formula  symmetry  theory  result
Sc4Ag2MgCu  Amm2  DFT-r2SCAN  volume of the conventional unit cell (Z = 2) 318.0 Å³; volume per atom 19.88 Å³
Mg2PdIr2MnTi2  P-4m2, no. 115  DFT-r2SCAN  volume of the conventional unit cell (8 atoms) 121.4 Å³
CoVO4  Cmcm  r2SCAN+U  volume of the conventional unit cell (24 atoms) 255.4 Å³
Co-Zn compound CoZn2  Cmcm, no. 63  DFT-r2SCAN  volume of the conventional unit cell (12 atoms) 148.8 Å³
Pb3SSeTe  I4mm, no. 107  DFT-HSE06  volume of the conventional unit cell 370.2 Å³; number of formula units Z 2; volume per atom 30.85 Å³
CuAlP2Se6  R3  HSE06+D3  volume of the conventional unit cell (hexagonal axes) 629.4 Å³; number of formula units Z 3
zirconium tungsten chromium carbide (ZrWCrC)  P-6m2, no. 187  BEEF-vdW  volume of the conventional unit cell 110.7 Å³; number of atoms in the cell 8; volume per atom 13.84 Å³
Zr4HfSSe9  Cm, no. 8  r2SCAN+D3(BJ)  volume of the conventional unit cell 755.3 Å³; number of formula units Z 2
TiMo2Al2  P4/mbm  DFT-r2SCAN  volume of the conventional unit cell 154.6 Å³; number of formula units Z 2
ScGa3O6  Cm  PET-OMat-S+D3(BJ) (machine-learned potential)  volume of the conventional unit cell 227.4 Å³; number of formula units Z 2; volume per atom 11.37 Å³
iron tungsten molybdenum oxide (Fe2W2MoO12)  Pbcn, no. 60  r2SCANh  volume of the conventional unit cell (68 atoms) 1124 Å³; volume per atom 16.53 Å³
scandium indium aluminum nitride (Sc2In3AlN6)  Pmmm, no. 47  DFT-r2SCAN  volume of the conventional unit cell 139.6 Å³; number of atoms in the cell 12
FeAl  Pm-3m  CHGNet 0.3.0 (machine-learned potential)  volume of the conventional unit cell 23.65 Å³; number of formula units Z 1
CsRbMgI4  I4mm  vdW-DF2  volume of the conventional unit cell (Z = 2) 658.0 Å³
Ta4SbC2As  P-6m2, no. 187  DFT-r2SCAN  volume of the conventional unit cell 119.8 Å³; number of formula units Z 1; volume per atom 14.98 Å³
CdZrSeO6  P312  LAK  volume of the conventional unit cell (Z = 1) 114.2 Å³
GaAlZn4Ba2Ge2  Amm2, no. 38  DFT-HSE06  volume of the conventional unit cell 443.2 Å³; number of formula units Z 2
δ′-niobium nitride  -  DFT-r2SCAN  volume of the conventional unit cell (Z = 2) 42.62 Å³
zinc cadmium telluride (ZnCdTe2)  R3m, no. 160  PBE+D3(BJ)  volume of the conventional unit cell (hexagonal axes) 388.6 Å³; number of atoms in the cell 12
Nb-Al compound Nb5Al  Cmmm, no. 65  DFT-r2SCAN  volume of the conventional unit cell (12 atoms) 211.8 Å³; volume per atom 17.65 Å³
TiNbCo2Cu  Pmc21  HSEsol  volume of the conventional unit cell (Z = 2) 130.2 Å³
TaPd6Sb  P4/mmm  DFT-r2SCAN  volume of the conventional unit cell 126.1 Å³; number of atoms in the cell 8; volume per atom 15.76 Å³
Ag-Sn-Bi-Pb compound Ag12Sn2BiPb  I4/mmm, no. 139  MACE-MPA-0 (machine-learned potential)  volume of the conventional unit cell (Z = 2) 652.6 Å³
Co2ZnGe  P4/mmm  DFT-r2SCAN  volume of the conventional unit cell 46.52 Å³; number of atoms in the cell 4